LiNbO3-type zinc tin trioxide in R3c, zinc on the tin site (ZnSn), in the growth limit that most favours this defect by r2SCAN with HSE06 band edges (remark: further charges may be stable) → energy of formation for net charge -1 with the electron chemical potential at the VBM 4.71 eV, energy of formation for net charge -2 with the electron chemical potential at the VBM 6.32 eV
LiZn2InS4 in I-42m by r2SCAN → valence-band separation E_v1 − E_v2 0.00 eV
PbSnCd2Se4 in R3m, lattice parameters set to PbSnZn2Se4 values by LDA → average DOS within approximately ±0.2 eV of the Fermi level 0.052 states/eV per atom
Ca3Zn2Ga3 in Cmcm by r2SCAN → formation enthalpy -0.5 eV/atom
Ga5Sn4 in I4/mmm by r2SCAN → tin electric field gradient (V_zz) -2.88 ×10²¹ V/m², electric field gradient asymmetry η at the tin nucleus 0.47
KEu(SO4)2·H2O in P21/c by HSE06 → computed bandgap 2.9 eV
Sm2BeGa2O7 in P-421m, neutral oxygen vacancy defect (VO), oxygen-rich environment by r2SCAN → defect formation energy 4.2 eV
SrYGa3 in Cmcm by r2SCAN → first-neighbor distance r(Ga–Ga) 2.41 angstrom, Sr–Ga nearest-neighbor distance 3.21 angstrom, Y–Ga nearest-neighbor distance 3.21 angstrom
Zr3TiNb2N6 in C2/m by SevenNet-0 (machine-learned potential) → formation enthalpy -1.5 eV/atom
SnW12Mo11O48 in Cmmm by r2SCAN+U → elastic shear modulus 99 GPa, tensile modulus 261 GPa
Nb2TaVPb4Sb4 in I4mm by r2SCAN → average DOS within approximately ±0.4 eV of the Fermi level 0.448 states/eV per atom, spin polarization near the Fermi level 7.09 %, maximum local spin moment 2.228 μ_B
SbAsTeSe2 in R3m, selenium vacancy defect (VSe), 3a position with (x, y, z) = (0, 0, 0.39) by HSE06 (remark: further charges may be stable) → double donor level (2+/+) above E_v 0.48 eV, double donor level (2+/+) below E_c 0.00 eV, donor level (+/0) above E_v 0.48 eV, donor level (+/0) below E_c 0.00 eV